Computed values

BaK4O26Si4Ta6 (space group #38), zirconium-for-tantalum substitution (Zr_{Ta}) | r²SCAN, against HSE06's band edges | distance of the deepest charge transition level from the closer band edge 1.06 eV | dopant acceptor ionisation energy from the valence-band edge 1.06 eV
Ag8HfK8Mg8O32Sn7 (space group #1), palladium-for-silver substitution (Pd_{Ag}) | r²SCAN+rVV10, against HSE06's band edges | distance of the deepest charge transition level from the closer band edge 0.96 eV | donor ionization energy 2.05 eV | acceptor charge transition level referenced to the VBM 1.98 eV | classical capture barrier height in the configuration coordinate diagram 2.10 eV | photon energy at the acceptor emission maximum 1.65 eV
Cd3SSe2 (space group #9), copper interstitial (Cu_{i}) | a hydrogen-like model (on r²SCAN+rVV10's band mass) (remark: a hydrogen-like estimate) | distance of the deepest charge transition level from the closer band edge 0.02 eV